ScLiRb2F6 (Fm-3m) by PET-MAD-S 1.6 (machine-learned potential) -> conventional cell volume 573.7 Å³, number of formula units Z 4
CoCuAl2 (P4/mmm) by PET-OMat-S (machine-learned potential) -> unit cell volume (4 atoms) 49.76 Å³
chalcopyrite zinc germanium arsenide (I-42d) by r2SCAN meta-GGA -> unit-cell volume 361.0 Å³, number of atoms in the cell 16
Cd4HgSe5 (I-4) by PET-OMAD-S (machine-learned potential) -> volume of the conventional unit cell 565.4 Å³, number of formula units Z 2
ZrSnO3 (Amm2) by SevenNet-l3i5 (machine-learned potential) -> volume of the conventional unit cell 151.6 Å³, number of formula units Z 2
Zr2O (P-3m1) by r2SCAN meta-GGA -> cell volume V (Z = 1) 48.29 Å³, volume per atom 16.10 Å³
NiCoZrHf (Amm2) by r2SCAN+rVV10 -> unit-cell volume (8 atoms) 126.7 Å³, volume per atom 15.84 Å³
InTe (indium monotelluride) (P6_3/mmc) by PBE+D3(BJ) -> unit cell volume (Z = 4) 283.4 Å³
orthorhombic platinum silicide by r2SCAN meta-GGA -> volume of the unit cell (Z = 4) 120.8 Å³, volume per atom 15.09 Å³
Sn2PbSe2Te (P3m1) by rev-vdW-DF2 -> unit-cell volume 185.1 Å³, number of formula units Z 1
SnPtRuSc (I-4m2) by PET-MAD-S 1.6 (machine-learned potential) -> unit cell volume (8 atoms) 134.3 Å³
InNi2 (Cmcm) by r2SCAN meta-GGA -> unit cell volume (Z = 4) 162.4 Å³
IrHfLiGe (F-43m) by HSE06 hybrid DFT -> conventional cell volume 238.2 Å³, number of atoms in the cell 16, volume per atom 14.89 Å³
Bi2Te2O7 (C2/m) by HSE06 hybrid DFT -> volume of the unit cell (Z = 2) 383.5 Å³
KO (potassium peroxide) (Cmce) by mBEEF -> volume of the unit cell (16 atoms) 314.8 Å³, volume per atom 19.68 Å³
W2SnO8 (Cmmm) by DFT (PBE) -> unit cell volume 264.4 Å³, number of atoms in the cell 22
AgAu (Pmmn) by mBEEF -> cell volume 68.72 Å³, number of atoms in the cell 4
ordered NiGe0.75Si0.25 (P2_1/m) by r2SCAN meta-GGA -> cell volume V 207.0 Å³, number of atoms in the cell 16, volume per atom 12.94 Å³
Cu3GaS6 (Cmmm) by MS-B86bl (remark: doubtful: it relaxed to a cell whose proportions differ from the given one's by over 8%) -> unit-cell volume 368.5 Å³, number of formula units Z 2, volume per atom 18.43 Å³
cubic perovskite cesium cadmium fluoride by r2SCAN meta-GGA -> volume of the unit cell (Z = 1) 89.95 Å³
Sc2SbAsSe4Te2 (Pm) by PET-OMAD-S+D3(BJ) (machine-learned potential) -> cell volume 236.7 Å³, number of atoms in the cell 10
Mg4ZnO5 (I4/m) by PET-OMAD-S (machine-learned potential) -> unit cell volume 189.0 Å³, number of atoms in the cell 20
FeMnNi2 (P4/mmm) by PET-OMat-S (machine-learned potential) -> cell volume V 46.58 Å³, number of atoms in the cell 4
PtIrRh (I4mm) by r2SCAN meta-GGA -> unit-cell volume (6 atoms) 86.46 Å³